Simulation summary

* TiAgIr2 (P4/mmm): PET-OMAD-S (machine-learned potential) unit cell volume 58.37 Å³, number of atoms in the cell 4, volume per atom 14.59 Å³
* Cu₈Cd₇PdAl₈S₂₄ (P1): r2SCANh volume of the conventional unit cell (Z = 1) 973.9 Å³, volume per atom 20.29 Å³
* U5ON3 (P3m1): DFT (r2SCAN) unit cell volume 134.5 Å³, number of atoms in the cell 9
* Ge₅Si₂C (Cmm2): PET-OMat-S (machine-learned potential) volume of the conventional unit cell (16 atoms) 310.3 Å³
* SiNCl (Pca2₁): hybrid DFT (HSE06) unit cell volume (12 atoms) 232.3 Å³, volume per atom 19.36 Å³
* PbNiO₃ (Pnma): hybrid DFT (HSE06) cell volume V (Z = 4) 224.6 Å³, volume per atom 11.23 Å³
* Hf₂SnC MAX phase: DFT (LDA) unit cell volume (Z = 2) 132.3 Å³
* Hf₆RhIn₂ (P6̄2m): DFT (PBEsol) cell volume V (9 atoms) 185.2 Å³, volume per atom 20.58 Å³
* Sc₂PtGe (P2₁/m): DFT (r2SCAN) unit cell volume (8 atoms) 152.6 Å³
* PtCu₅Ga₂ (Pbam): DFT (r2SCAN) unit-cell volume 202.9 Å³, number of formula units Z 2, volume per atom 12.68 Å³
* SrNi2Ga2 (I4/mmm): r2SCAN+rVV10 unit cell volume (Z = 2) 178.7 Å³, volume per atom 17.87 Å³
* NaTlCl₄ (I4₁/a): DFT (r2SCAN) unit cell volume (Z = 4) 638.2 Å³, volume per atom 26.59 Å³
* SrLaPt₂As₂ (P3̄m1): DFT (r2SCAN) cell volume (6 atoms) 138.9 Å³
* SnPtSe₄ (P2/m): rev-vdW-DF2 conventional cell volume (Z = 1) 139.8 Å³, volume per atom 23.29 Å³
* Ti₄Zr₃VGe₄ (I4̄2m): PET-MAD-S 1.6 (machine-learned potential) unit cell volume (Z = 2) 424.3 Å³
* MgRuO4 (P2/c): DFT (r2SCAN) volume of the unit cell 128.2 Å³, number of atoms in the cell 12, volume per atom 10.68 Å³
* HfTi₂Ta₂NbN₆ (Pmm2): PET-OMAD-S (machine-learned potential) unit cell volume 123.5 Å³, number of atoms in the cell 12
* CaRuO3 (Cmcm): optB88-vdW unit cell volume (Z = 4) 226.6 Å³, volume per atom 11.33 Å³
* perovskite-type RbNbO3 (Amm2): DFT (PBEsol) unit cell volume 134.4 Å³, number of atoms in the cell 10, volume per atom 13.44 Å³
* C₁₀H₂₀Cl₃NbO₂ (P1̄): r2SCAN+rVV10 cell volume V 693.4 Å³, number of formula units Z 2
* BaNi₃ (R3̄m): PBEsol+U unit cell volume (hexagonal axes) 223.6 Å³, number of atoms in the cell 12
* TiFeRu₂ (Fm3̄m): DFT (r2SCAN) cell volume 220.5 Å³, number of atoms in the cell 16
* monoclinic GeAs (C2/m): rev-vdW-DF2 cell volume 568.8 Å³, number of atoms in the cell 24, volume per atom 23.70 Å³
* Al4Sb3As (P-43m): DFT (r2SCAN) cell volume 221.7 Å³, number of formula units Z 1, volume per atom 27.72 Å³